At the rev-vdW-DF2 level, trigonal NbNBr (space group P3m1) shows a unit cell volume (Z = 1) of 53.80 Å³ and a volume per atom of 17.93 Å³.

According to DFT (PBEsol), TaMo2N3 (space group R32) has a unit cell volume (hexagonal axes) of 183.1 Å³, a number of atoms in the cell of 18 and a volume per atom of 10.17 Å³.

At the HSE06 hybrid DFT level, MgIr4Zn2Ga (space group P4/mmm) shows a cell volume V (Z = 1) of 110.7 Å³ and a volume per atom of 13.83 Å³.

According to r2SCAN+rVV10, tetragonal manganese tin antimonide (MnSnSb₂) (space group I4̄2d) has a unit cell volume of 520.5 Å³ and a number of formula units Z of 4.